| crystal | space group | method | remark | bulk over shear modulus | longitudinal sound speed [km/s] | transverse sound speed [km/s] | mean sound speed [km/s] | Debye temperature [K] | minimum lattice thermal conductivity [W/(m K)] |
|---|---|---|---|---|---|---|---|---|---|
| Cr₂ScTe₄ | C2/m, no. 12 | r²SCAN+rVV10 | metallic, and in good metals electrons carry most of the heat | 1.77 | 3.94 | 2.24 | 2.49 | 249 | 0.53 |
| IrPt₂O₆ | C2/m, no. 12 | r²SCAN+rVV10 | - | 1.76 | 3.99 | 2.27 | 2.52 | 331 | 0.92 |
| Y6Cu2Al | Immm | r2SCAN | metallic, and in good metals electrons carry most of the heat | 2.07 | 4.36 | 2.36 | 2.64 | 265 | 0.58 |
| Ir3Te2Se4 | C2/m | r2SCAN | metallic, and in good metals electrons carry most of the heat | 1.88 | 4.29 | 2.39 | 2.66 | 288 | 0.67 |
| Ga₂Zn₃Sr₂ | C2/m, no. 12 | r2SCAN | metallic, and in good metals electrons carry most of the heat | 1.96 | 3.80 | 2.09 | 2.33 | 240 | 0.53 |
| GaAg₂Y₃ | P-3m1, no. 164 | r2SCAN | metallic, and in good metals electrons carry most of the heat | 2.42 | 4.14 | 2.14 | 2.39 | 249 | 0.57 |
| Zr3NiIr2Zn2In | Amm2 | r2SCAN | metallic, and in good metals electrons carry most of the heat | 2.77 | 4.70 | 2.32 | 2.60 | 300 | 0.78 |
| IrMn₅V₆ | Immm, no. 71 | r2SCAN | metallic, and in good metals electrons carry most of the heat | 1.30 | 5.39 | 3.32 | 3.66 | 458 | 1.2 |
| rubidium copper trichloride (RbCuCl₃) | C2/c, no. 15 | r²SCAN+rVV10 | - | 2.22 | 3.02 | 1.60 | 1.79 | 183 | 0.41 |
| In₃Tl₂I₅ | C2/m, no. 12 | r²SCAN+rVV10 | - | 2.78 | 2.18 | 1.07 | 1.21 | 104 | 0.20 |
| Ag₂YLa | P4/mmm, no. 123 | r2SCAN | metallic, and in good metals electrons carry most of the heat | 2.95 | 3.56 | 1.72 | 1.93 | 195 | 0.45 |
| In₄Mg₂Sr₃ | C2/m, no. 12 | r2SCAN | metallic, and in good metals electrons carry most of the heat | 1.52 | 3.62 | 2.15 | 2.38 | 225 | 0.45 |
| ordered Ba₀.₅Sr₀.₅S | P4/nmm, no. 129 | r²SCAN+rVV10 | - | 1.66 | 4.74 | 2.74 | 3.04 | 291 | 0.59 |
| Al₆Ir₅Rh | Cmmm, no. 65 | r2SCAN | metallic, and in good metals electrons carry most of the heat | 2.03 | 5.66 | 3.09 | 3.45 | 432 | 1.2 |
| ordered Hg₀.₅Cd₀.₅Se | Pmn2₁, no. 31 | r²SCAN+rVV10 | - | 4.09 | 3.22 | 1.38 | 1.56 | 152 | 0.36 |
| Sr₆CdZrB₆O₁₈ | R-3, no. 148 | r2SCAN | - | 1.86 | 5.45 | 3.05 | 3.40 | 434 | 1.2 |